Computed values

MnCo [R-3m]
functional: MVS
remark: not the ground state; doubtful
density of states within about 0.2 eV of the Fermi level: 1.681 states/eV per atom
mean Fermi velocity: 3.144 10⁵ m/s

PtVMoS₆ [Cm, no. 8], at 2 GPa
functional: r2SCAN+rVV10
lattice constant a: 12.08 Å
lattice constant b: 3.303 Å
lattice constant c: 7.931 Å
density: 5.758 g/cm³
mean distance to the nearest neighbour: 2.349 Å
shortest distance from S to its first shell of neighbours: 2.307 Å

CaCr₂P₂ [I4/mmm, no. 139]
functional: r2SCAN + spin-orbit coupling
magnetic anisotropy constant: 0.32 MJ/m³
magnetic anisotropy energy: 0.087 meV per magnetic atom

BeCu₂SiS₄ [I-42m, no. 121], +3% biaxial strain in the (100) plane
functional: GGA-PBEsol
lowest optical phonon at the zone centre (negative if imaginary): 103.7 cm⁻¹
mean electronic relative permittivity: 7.537
long-wavelength refractive index (mean over directions): 2.745

Fr₂NaGdI₆ [Fm-3m, no. 225]
functional: r2SCAN+rVV10
mean spins with what they induce (Gd): 7 μB

Pb₂Bi₂Te₂Se₃ [P-3m1, no. 164], scheme: MBD-FI, parts: layers
functional: HSE06+TS (on r2SCAN+rVV10's structures)
exfoliation energy in HSE06+TS: 16.2 meV/Å²

Li2Ti2VN5 [Cm]
functional: r²SCAN
volume: 9.2 Å³ per atom

RbLiZnTeS [C2221]
functional: optB86b-vdW
mean electron mass: 0.21 electron masses

GeSe₀.₀₆₇Te₀.₉₃₃ [R3m, no. 160], disordered solid solution
functional: r2SCAN+rVV10
mixing energy: 2.7 meV/atom
interaction parameter: 0.087 eV per shared site
density: 6.07 g/cm³
volume above Vegard's law: 0.2 %

Zr₇₈P₂₂ amorphous alloy
functional: r²SCAN
remark: a learned potential made the glass
harmonic heat capacity (500 K): 0.312 J/(g K)
harmonic heat capacity (600 K): 0.314 J/(g K)

Ge₀.₁₅₆₂₅Si₀.₈₄₃₇₅/Ge, coherently strained to (001)-oriented Si₀.₅Ge₀.₅
functional: HSE06 + spin-orbit coupling
electron barrier from the first layer into the second: 0.546 eV
hole barrier from the first layer into the second: -0.714 eV
calculated first layer's gap: 0.849 eV
calculated second layer's gap: 0.681 eV

RbAgO [I4/mmm, no. 139]
functional: r²SCAN
hole mass (along c): 1.6 m_e

GaAs0.1875Sb0.8125/AlAs on In0.375Ga0.625As(001)
functional: HSE06 + spin-orbit coupling
electron barrier from the first layer into the second: -0.205 eV
hole barrier from the first layer into the second: 1.28 eV
calculated first layer's gap: 0.679 eV
calculated second layer's gap: 1.75 eV

SrCu2Ga2 [P4/nmm]
functional: r2SCAN-L
remark: doubtful: it includes the strain energy of another functional's geometry
energy of formation: -0.31 eV per atom

HgPSe2S [P-1]
functional: r2SCAN+rVV10
mean electron mass: 0.45 electron masses

MgTi₅Ga₃ [P6₃/mcm, no. 193]
functional: r²SCAN
log moment slope with log volume: 7.04
hydrostatic bulk modulus: 115 GPa

Mg₄HfSnO₈ [F-43m, no. 216]
functional: MGGAC
calculated band gap: 3.72 eV

Rb₂PbBr₄ [C2/m, no. 12]
functional: HSE
calculated smallest direct gap: 3.874 eV

La2SiO4Te [Pbcm]
functional: r²SCAN
strongest Raman line: 117 cm-1
strongest Raman line percent of area: 19
strongest Raman line efficiency: 220 ×10⁻⁹ per cm per sr
total Raman efficiency: 1100 ×10⁻⁹ per cm per sr
mean electronic permittivity: 5.53

Y6PSe3S2 [C2/m]
functional: r²SCAN
states at the Fermi level: 0.37 per eV per atom

Zr₃TaSi₂ [Fmm2, no. 42], W incorporated on the Ta sublattice, 1 in 6
functional: r²SCAN
substitution energy: 0.82 eV

Sc₂WO₆ [P4₂/mnm, no. 136], interstitial Sc
functional: r2SCAN with HSE06 band edges
remark: further charges may be stable
emission width at 300 K (hole capture at charge +2): 0.68 eV

TaRh₃ on top of AlGaN₂ (000-1)
functional: r²SCAN
interface energy: 1.96 J/m²

Ca2MgAu4Sn3 [P-4m2]
functional: r²SCAN
resistivity times mean free path along worst axis: 16.4 ×10⁻¹⁶ Ω m²